Simulation summary

When a vacancy on the magnesium sublattice (V_Mg) in chalcopyrite magnesium silicon arsenide [I-42d] is calculated with r2SCAN with HSE06 band edges, the double acceptor level (−/2−) above Ev is 0.81 eV and the double acceptor level (−/2−) below Ec is 1.00 eV.
When a vacancy on the oxygen sublattice (V_O) in double perovskite strontium zinc tungstate [P21/c] (at (0.31, 0.24, 0.03) on a 4e lattice site) is calculated with DD-RSH-CAM (remark: The perfect crystal gains by a distortion that a defect or a carrier set off in another calculation, so it is probably unstable at 0 K, and these numbers are for the undistorted form), the double donor level (2+/+) above Ev is 4.44 eV and the double donor level (2+/+) below Ec is 1.40 eV.
We ran DD-RSH-CAM on F on O's site in C15H13ClN2O2S [P-1] (site 2i at 0.43 0.43 0.11) and found that its donor level (+/0) above Ev is 1.67 eV, its donor ionization energy (+/0) is 2.83 eV, its acceptor ionization energy (0/−) is 4.18 eV and its acceptor level (0/−) below Ec is 0.33 eV.
We ran r2SCAN on the hydrogen–magnesium complex (H_i–Mg_Zr) in monoclinic zirconia (remark: the host may rearrange around Mg_Zr–H_i(+1)) and found that its transition level (+/−) above Ev is 0.31 eV.
When the gallium–nitrogen complex (Ga_i–N_O) in beta-gallium oxide is calculated with HSE06 (remark: N_O–Ga_i(+4) may not be converged), the transition level (4+/2+) above Ev is 0.64 eV and the transition level (4+/2+) below Ec is 3.55 eV.
We ran HSE06 on a vacancy on the hydrogen sublattice (V_H) in C15H13F [Cc] (site at 0.3 0.29 0.17, multiplicity 4, Wyckoff letter a) and found that its donor level (+/0) above Ev is 0.49 eV, its donor ionization energy (+/0) is 3.73 eV, its acceptor ionization energy (0/−) is 3.07 eV and its acceptor level (0/−) below Ec is 1.15 eV.
We ran HSE06 on an oxygen antisite on the bismuth site (O_Bi) in anti-Ruddlesden–Popper Ca4Bi2O (remark: further charges may be stable) and found that its transition level (+/−) above Ev is 1.16 eV and its transition level (+/−) below Ec is 0.26 eV.
We ran HSE06 on a bromine antisite on the sulfur site (Br_S) in BiCdS2Br [C2/m] (site multiplicity 4, Wyckoff letter i, coordinates 0.08, 0, 0.76) and found that its transition level (+/−) above Ev is 2.38 eV and its transition level (+/−) below Ec is 0.20 eV.
We ran r2SCAN with HSE06 band edges on interstitial hydrogen (H_i) in Cu2ZnSnSeS3 [P1] and found that its transition level (+/−) above Ev is 0.98 eV and its transition level (+/−) below Ec is 0.18 eV.
We ran HSE06 on substitutional chlorine on the oxygen site (Cl_O) in BaMo4O8(PO4)2 [I-42m] (site multiplicity 8, Wyckoff letter i, coordinates 0.14, 0.14, 0.22) (remark: further charges may be stable) and found that its donor level (+/0) above Ev is 1.00 eV, its donor ionization energy (+/0) is 2.22 eV, its acceptor ionization energy (0/−) is 2.11 eV and its acceptor level (0/−) below Ec is 1.11 eV.
We ran r2SCAN with HSE06 band edges on interstitial hydrogen (H_i) in wurtzite-stannite Cu2HgSiS4 and found that its transition level (+/−) above Ev is 1.20 eV and its transition level (+/−) below Ec is 0.43 eV.
When a sulfur antisite on the cadmium site (S_Cd) in ordered Cd0.75Zn0.25S [P-43m] is calculated with HSE06, the donor level (+/0) above Ev is 0.80 eV, the donor ionization energy (+/0) is 1.53 eV, the acceptor ionization energy (0/−) is 1.88 eV, the acceptor level (0/−) below Ec is 0.45 eV, the double acceptor level (−/2−) above Ev is 1.91 eV and the double acceptor level (−/2−) below Ec is 0.42 eV.
We ran DD-RSH-CAM on substitutional lithium on the zinc site (Li_Zn) in ilmenite-type zinc metatitanate [R-3] (remark: further charges may be stable) and found that its transition level (+/−) above Ev is 1.53 eV and its transition level (+/−) below Ec is 4.53 eV.
We ran r2SCAN+rVV10 with HSE06 band edges on substitutional iodine on the tellurium site (I_Te) in 3R-molybdenum ditelluride [R3m] (site at 0 0 0.42, multiplicity 3, Wyckoff letter a) (remark: further charges may be stable) and found that its donor level (+/0) above Ev is 1.09 eV and its donor ionization energy (+/0) is 0.15 eV.
When a gallium interstitial (Ga_i) in luzonite-type In0.25Ga0.75P [P-43m] is calculated with HSE06 (remark: further charges may be stable), the triple donor level (3+/2+) above Ev is 0.47 eV, the triple donor level (3+/2+) below Ec is 1.58 eV, the double donor level (2+/+) above Ev is 0.51 eV, the double donor level (2+/+) below Ec is 1.53 eV, the donor level (+/0) above Ev is 2.03 eV and the donor ionization energy (+/0) is 0.02 eV.
When Ge on Cu's site in Cu2CdGeTe4 [I-42m] is calculated with r2SCAN+rVV10 with HSE06 band edges (remark: further charges may be stable), the donor level (+/0) above Ev is 0.67 eV and the donor ionization energy (+/0) is 0.02 eV.